{"compound": "C₂H₄N₈O₂Rb₂", "space_group": "P2₁/c", "system": "positive charge carriers (holes)", "method": "HSE06 with spin–orbit coupling", "Seebeck coefficient at 300 K (doping 1e+18 per cm³) [μV/K]": 725, "Seebeck coefficient at 300 K (doping 1e+19 per cm³) [μV/K]": 526, "Seebeck coefficient at 300 K (doping 1e+20 per cm³) [μV/K]": 327, "Seebeck coefficient at 300 K (doping 1e+21 per cm³) [μV/K]": 117}
{"compound": "TaNb2Si2", "space_group": "P4/mbm", "method": "PET-OMat-S (machine-learned potential)", "energy of formation [eV per atom]": -0.65}
{"compound": "MgMn₂Ga₂", "space_group": "P4/mbm", "method": "DFT-r2SCAN", "mean Bader basin volume (Mg) [Å³]": 6.7, "mean Bader basin volume (Mn) [Å³]": 16.0, "mean Bader basin volume (Ga) [Å³]": 19.5}
{"compound": "CaNi₂O₄", "space_group": "C2/c", "method": "r2SCAN+U", "bulk over shear modulus": 3.19, "longitudinal sound speed [km/s]": 5.85, "transverse sound speed [km/s]": 2.75, "mean sound speed [km/s]": 3.09, "Debye temperature [K]": 413, "minimum lattice thermal conductivity [W/(m K)]": 1.3}
{"compound": "Sc₃SbTe₂", "space_group": "R3̄m", "method": "DFT-r2SCAN", "density [g/cm³]": 5.53, "energy above competing phases [meV/atom]": -2, "cohesive energy [eV/atom]": 4.49, "states at Fermi level [per eV per atom]": 0.50}
{"compound": "In5Se5Cl", "space_group": "P21/m", "method": "r2SCAN+rVV10", "mean Bader charge (In) [e]": 0.99, "mean Bader charge (Se) [e]": -0.84, "mean Bader charge (Cl) [e]": -0.73}
{"compound": "BiRuO4", "space_group": "Pc", "method": "DFT-r2SCAN", "bulk over shear modulus": 2.91, "longitudinal sound speed [km/s]": 4.97, "transverse sound speed [km/s]": 2.41, "mean sound speed [km/s]": 2.71, "Debye temperature [K]": 346, "minimum lattice thermal conductivity [W/(m K)]": 1.0}
{"compound": "Co₄ZnSi₃", "space_group": "R3", "system": "(101̄1) face, CoZn-terminated, with Si beneath", "method": "DFT-r2SCAN", "work function [eV]": 4.28}
{"compound": "pyrochlore-type In₂Si₂O₇", "method": "DFT-PBEsol", "hole mass (harmonic mean over directions) [m_e]": 1.605}
{"compound": "Ba2FeO4", "space_group": "P21/c", "method": "r2SCAN+U", "energy above hull [meV/atom]": 34, "density [g/cm³]": 5.51}
{"compound": "AgBi₃O₂(PO₄)₂", "space_group": "P1", "system": "H interstitial (Hᵢ)", "method": "r2SCAN with HSE06 band edges", "zero phonon line (hole capture at charge 0) [eV]": 2.73, "relaxation energy (hole capture at charge 0) [eV]": 1.19, "mean phonon energy (hole capture at charge 0) [meV]": 46, "lower bound on the Huang Rhys factor (hole capture at charge 0)": 25.8, "classical barrier to nonradiative capture (hole capture at charge 0) [eV]": 0.50, "emission peak if radiative (hole capture at charge 0) [eV]": 1.55}
{"compound": "Ca₃Ag₂Au₄", "space_group": "C2/m", "method": "DFT-r2SCAN", "elastic constant (C44) [GPa]": 13.9, "elastic constant (C55) [GPa]": 24.9, "elastic constant (C66) [GPa]": 20.2, "elastic constant (C15) [GPa]": -11.1, "elastic constant (C25) [GPa]": -25.8, "elastic constant (C35) [GPa]": -12.4}